First-principles data

Calculations on BaGe2NbN5 in R3m with r2SCAN+rVV10 yield a magnetic moment per formula unit of 0.00 μB.

With r2SCAN+rVV10, we obtain for TlAgHgTe2 in Pnma a magnetic moment of 0.00 μB/formula unit.

With r²SCAN, we obtain for Na2YSbO in P4/mmm, #123 a net magnetisation per formula unit of 0.00 Bohr magnetons.

With r²SCAN, we obtain for Ta2CN in P63/mmc, #194 a net magnetic moment of 0.00 μB per formula unit.

Calculations on YMn2B2 in I4/mmm, #139 with LDA (remark: other calculations of this phase find no net moment) yield a total magnetic moment of 1.31 μB/formula unit.

Calculations on VHf2Se6 in P-31m with BEEF-vdW (remark: another spin order may be lower) yield a total moment μ_tot of 1.12 μB per formula unit.

Calculations on cobalt dioxide in R-3m, #166 with r²SCAN (remark: other calculations of this phase find no net moment) yield a magnetic moment per formula unit of 1.00 μB.

Calculations on NaCaTiTaO6 in Pc, #7 with r²SCAN yield a total magnetic moment of 0.00 μB/formula unit.

Calculations on antiperovskite Ca3PbO in Pm-3m with r²SCAN yield a net moment per formula unit of 0.00 μB.

Calculations on CuMn3Se4 in I-42m, #121 with r2SCAN+rVV10 (remark: the magnetic order is undecided) yield a total magnetic moment of 0.00 μB per formula unit.

Calculations on Na2Co3O6 in C2/m, #12 with r2SCAN+U yield a magnetic moment of 0.00 μB/formula unit.

Calculations on CoPtPdCu in F-43m, #216 with HSE12s (remark: another spin order may be lower) yield a magnetic moment per formula unit of 2.55 μB.

Calculations on iron antimonate in P2/c, #13 with r2SCAN+U yield a magnetic moment of 0.00 μB/formula unit.

Calculations on Ni5Al3 in Cmmm, #65 with r²SCAN yield a net magnetisation per formula unit of 0.00 Bohr magnetons.

Calculations on Gd2PI2 in P-3m1, #164 with r2SCAN+rVV10 yield a magnetic moment of 0.00 μB per formula unit.

Calculations on yttrium manganite in P21/c, #14 with r2SCAN+U yield a total magnetic moment per formula unit of 0.00 μB.

Calculations on La2FeO5 in Pnma, #62 with r2SCAN+U yield a total magnetic moment per formula unit of 4.0 μB.

Calculations on W4PoTe11O48 in P-1, #2 with r2SCANh yield a magnetic moment per formula unit of 0.00 μB.

Calculations on NaSrBiSe3 in C2/m, #12 with r²SCAN yield a magnetic moment of 0.00 μB per formula unit.

Calculations on Ti3Sb in Cmme, #67 with r²SCAN yield a total spin moment per formula unit of 0.00 μB.

With revPBE, we obtain for Heusler MnAu2Al a total spin moment of 3.91 μB/formula unit.

Calculations on Mn2FePd3 in Cmmm, #65 with GGA-PBEsol (remark: another spin order may be lower) yield a magnetic moment per formula unit of 11.62 μB.

With r2SCAN+rVV10, we obtain for ZrTa2VS8 in P2/m, #10 (remark: another spin order may be lower) a magnetic moment of 2.00 μB/formula unit.

Calculations on β-gallium oxyhydroxide with r2SCAN+rVV10 yield a total spin moment per formula unit of 0.00 μB.